Simulation summary

At the HSE06 with spin–orbit coupling level, negative charge carriers (e⁻) in orthorhombic HgO shows a 600 K Seebeck coefficient when doped to 1e+18 carriers per cubic centimeter of -641 μV/K, a 600 K Seebeck coefficient when doped to 1e+19 carriers per cubic centimeter of -443 μV/K, a 600 K Seebeck coefficient when doped to 1e+20 carriers per cubic centimeter of -245 μV/K and a 600 K Seebeck coefficient when doped to 1e+21 carriers per cubic centimeter of -66 μV/K.
At the HSE06 with spin–orbit coupling level, hole transport in vacancy-ordered double perovskite Rb2SnBr6 shows a 600 K Seebeck coefficient when doped to 1e+18 carriers per cubic centimeter of 715 μV/K, a 600 K Seebeck coefficient when doped to 1e+19 carriers per cubic centimeter of 517 μV/K, a 600 K Seebeck coefficient when doped to 1e+20 carriers per cubic centimeter of 323 μV/K and a 600 K Seebeck coefficient when doped to 1e+21 carriers per cubic centimeter of 147 μV/K.
According to HSE06 with spin–orbit coupling, negative charge carriers (e⁻) in Ba3Nb6Si4O26 (space group #189) has a 600 K Seebeck coefficient when doped to 1e+18 carriers per cubic centimeter of -674 μV/K, a 600 K Seebeck coefficient when doped to 1e+19 carriers per cubic centimeter of -475 μV/K, a 600 K Seebeck coefficient when doped to 1e+20 carriers per cubic centimeter of -276 μV/K and a 600 K Seebeck coefficient when doped to 1e+21 carriers per cubic centimeter of -74 μV/K.
According to hybrid DFT (HSE06), hole transport in ErPtSb (space group #216) has a 600 K Seebeck coefficient when doped to 1e+18 carriers per cubic centimeter of 529 μV/K, a 600 K Seebeck coefficient when doped to 1e+19 carriers per cubic centimeter of 333 μV/K, a 600 K Seebeck coefficient when doped to 1e+20 carriers per cubic centimeter of 152 μV/K and a 600 K Seebeck coefficient when doped to 1e+21 carriers per cubic centimeter of 46 μV/K.
According to r²SCAN with spin–orbit coupling, electrons in HgCd2Te3 (space group Cmc21) (remark: The undoped crystal's own electrons and holes change the coefficient by 10 μV/K or more up to 10¹⁸ per cm³ at 900 K, and the second set's often at heavier doping and lower temperature too. Those values hang on the gap, and on giving electrons and holes the same relaxation time. r2SCAN usually makes a gap too narrow. HSE06 gives these bands a gap of 0.76 eV) has a 600 K Seebeck coefficient when doped to 1e+18 carriers per cubic centimeter of -229 μV/K and a 600 K Seebeck coefficient when doped to 1e+19 carriers per cubic centimeter of -91 μV/K.
At the r²SCAN with spin–orbit coupling level, hole transport in FeGa3 (space group #136) (remark: The undoped crystal's own electrons and holes change the coefficient by 10 μV/K or more up to 10¹⁹ per cm³ at 600 K and up to 10²⁰ at 900 K, and the second set's often at heavier doping and lower temperature too. Those values, of which some even have their sign reversed, hang on the gap, and on giving electrons and holes the same relaxation time. HSE06 gives these bands a gap of 0.94 eV) shows a 600 K Seebeck coefficient when doped to 1e+18 carriers per cubic centimeter of 209 μV/K, a 600 K Seebeck coefficient when doped to 1e+19 carriers per cubic centimeter of 511 μV/K, a 600 K Seebeck coefficient when doped to 1e+20 carriers per cubic centimeter of 341 μV/K and a 600 K Seebeck coefficient when doped to 1e+21 carriers per cubic centimeter of 155 μV/K.
According to HSE06 with spin–orbit coupling, hole transport in Ba2YTaO6 (space group #225) has a 600 K Seebeck coefficient when doped to 1e+18 carriers per cubic centimeter of 816 μV/K, a 600 K Seebeck coefficient when doped to 1e+19 carriers per cubic centimeter of 618 μV/K, a 600 K Seebeck coefficient when doped to 1e+20 carriers per cubic centimeter of 419 μV/K and a 600 K Seebeck coefficient when doped to 1e+21 carriers per cubic centimeter of 223 μV/K.
According to r²SCAN with spin–orbit coupling, electrons in Zn2TaN3 (space group Cmc21) has a 600 K Seebeck coefficient when doped to 1e+18 carriers per cubic centimeter of -577 μV/K, a 600 K Seebeck coefficient when doped to 1e+19 carriers per cubic centimeter of -380 μV/K, a 600 K Seebeck coefficient when doped to 1e+20 carriers per cubic centimeter of -196 μV/K and a 600 K Seebeck coefficient when doped to 1e+21 carriers per cubic centimeter of -90 μV/K.
According to HSE06 with spin–orbit coupling, negative charge carriers (e⁻) in AgAsTeO6 (space group #163) has a 600 K Seebeck coefficient when doped to 1e+18 carriers per cubic centimeter of -456 μV/K, a 600 K Seebeck coefficient when doped to 1e+19 carriers per cubic centimeter of -262 μV/K and a 600 K Seebeck coefficient when doped to 1e+20 carriers per cubic centimeter of -100 μV/K.
According to HSE06 with spin–orbit coupling, hole transport in InSb2S4F (space group #12) has a 600 K Seebeck coefficient when doped to 1e+18 carriers per cubic centimeter of 669 μV/K, a 600 K Seebeck coefficient when doped to 1e+19 carriers per cubic centimeter of 471 μV/K, a 600 K Seebeck coefficient when doped to 1e+20 carriers per cubic centimeter of 274 μV/K and a 600 K Seebeck coefficient when doped to 1e+21 carriers per cubic centimeter of 104 μV/K.
According to HSE06 with spin–orbit coupling, holes in HgVO3 (space group P-1) has a 600 K Seebeck coefficient when doped to 1e+18 carriers per cubic centimeter of 657 μV/K, a 600 K Seebeck coefficient when doped to 1e+19 carriers per cubic centimeter of 458 μV/K, a 600 K Seebeck coefficient when doped to 1e+20 carriers per cubic centimeter of 261 μV/K and a 600 K Seebeck coefficient when doped to 1e+21 carriers per cubic centimeter of 78 μV/K.
At the r²SCAN with spin–orbit coupling level, negative charge carriers (e⁻) in ScTaO4 (space group #14) shows a 600 K Seebeck coefficient when doped to 1e+18 carriers per cubic centimeter of -616 μV/K, a 600 K Seebeck coefficient when doped to 1e+19 carriers per cubic centimeter of -418 μV/K, a 600 K Seebeck coefficient when doped to 1e+20 carriers per cubic centimeter of -228 μV/K and a 600 K Seebeck coefficient when doped to 1e+21 carriers per cubic centimeter of -65 μV/K.